First-principles data

Calculations on fcc Pd with PET-OMAD-S (machine-learned potential) yield a polycrystalline shear modulus in the Voigt-Reuss-Hill approximation of 32.33 GPa, a Young's modulus (Voigt–Reuss–Hill average) of 92.18 GPa, an elastic constant C11 of 219.8 GPa, an elastic constant C12 of 198.9 GPa, an elastic constant C44 of 65.59 GPa and a highest zone-center phonon frequency of the computed cell of 230.3 cm-1. Experimentally, it has a shear modulus of 48 GPa (polycrystal, 298 K), a Young's modulus of 123 GPa (polycrystal, 293 K), a C11 of 227.1 GPa (cubic, single crystal), a C12 of 176.04 GPa (single crystal, 300 K) and a C44 of 72 GPa (fcc, 300 K).
With LDA, we obtain for A15 Cr₃Ge an electronic DOS in a window of about ±0.2 eV centered on the Fermi energy of 0.723 states/eV per atom.
With rVV10, we obtain for a freestanding sheet of CdI2-type FeI₂ (1 layer) an energy of cleavage of 0.30 J m⁻².
With r2SCAN+rVV10, we obtain for Rb₃V₂Cl₇ (Cmmm, No. 65) an E_f of -2.05 eV per atom.
Calculations on ordered In₀.₅Ga₀.₅P₀.₅As₀.₅ (P4̄m2, No. 115) (-2.4% biaxial strain in the (110) plane) with PBEsol yield a computed minimum direct band gap of 0.432 eV.
With GW (G₀W₀@PBEsol), we obtain for fluorite-type SrCl₂ a computed minimum direct band gap of 8.044 eV. Experimentally, it has a band gap of 7.5 eV.
With PET-OMat-S (machine-learned potential), we obtain for rock-salt PbTe (Fm-3m) (+1.5% biaxial strain in the (001) plane) a total energy per atom referenced to zero strain of 4.748 meV atom⁻¹ and an average in-plane stress (σxx + σyy)/2 (tensile > 0) of 1.377 GPa.
With r2SCAN, we obtain for Gd2S3-type Y2O3 (Pnma) an E_f of -3.77 eV per atom. As measured, Y2O3 (cubic, Ia-3) has a formation enthalpy of -455.4 kcal/mol (298 K).
Calculations on MgBeTe₂ (I4̄2d, No. 122) with HSE06 yield an optical dielectric constant of 5.95, a lowest optical phonon frequency ω_opt(Γ) of 69 cm-1 and a highest optical phonon frequency for q → 0 including the nonanalytic term of 461 cm-1.
With PBEsol, we obtain for Lu₄Hf₃N₄S₆ (Pm, No. 6) a net magnetization of 0.00 μ_B/atom.
With PBE+D3(BJ), we obtain for Se₇S (Cm, No. 8) a volume of 22.8 A^3/atom.
With AM05, we obtain for ordered Hf₀.₂₅Zr₀.₂₅Ti₀.₅Se₂ (Pmm2, No. 25) a computed band gap of 0.00 eV.
With r2SCAN+rVV10, we obtain for ordered La₂SnBr₀.₅Cl₁.₅ (P3m1, No. 156) a density of 5.18 g/cm3, an energy relative to competing phases of 29 meV atom⁻¹ and a cohesive energy of 4.81 eV per atom.
With r2SCAN+rVV10, we obtain for Ba3AsI3 (P213) an E_f of -1.84 eV per atom.
Calculations on LuRu₃H₈ (Pm3̄m, No. 221) with r2SCAN yield an E_f of -0.14 eV per atom.
Calculations on SrBi₂Po₄ (R3̄m, No. 166) with r2SCAN+rVV10 yield a net magnetization of 0.00 μ_B/atom.
Calculations on V4O4(OH) (P1) with r2SCAN+U yield a volume of 9.7 A^3/atom.
With r2SCAN+rVV10, we obtain for the (100) surface of ScAu2In (Fm-3m) a work function φ of 4.44 eV.
With r2SCAN, we obtain for TlNiMn₂O₆ (Immm, No. 71) a density of 7.65 g/cm3, an energy relative to competing phases of 155 meV atom⁻¹, a cohesive energy of 4.51 eV per atom and a density of states at the Fermi energy of 0.14 per eV per atom.
With r2SCANh, we obtain for La₃AcN₂Te₃ (Cm, No. 8) a computed Eg^dir of 2.09 eV, a density of 6.45 g/cm3 and an energy relative to competing phases of 56 meV atom⁻¹.
With PET-OMAD-S (machine-learned potential), we obtain for γ-TiAl (P4/mmm) (-3% biaxial strain in the (001) plane) a lowest ω_opt(Γ) (< 0 if imaginary) of 266.9 cm-1.
With PBEsol, we obtain for Zr2AsN (P63/mmc) an electrical resistivity of a square nanowire 8 nm wide at room temperature of 45.1 μΩ cm.
With PBE+D3(BJ), we obtain for a freestanding sheet of HfZrTaSe₆ (P312, No. 149) (1 layer) an energy of cleavage of 0.50 J m⁻².
With r2SCAN+rVV10, we obtain for Cr3Si11O16Se9 (P-3m1) a maximum magnetic moment on an individual atom of 2.89 μ_B, a magnetization of 0.00 T and an energy change from FM to the most stable non-FM ordering of -27 meV per magnetic atom.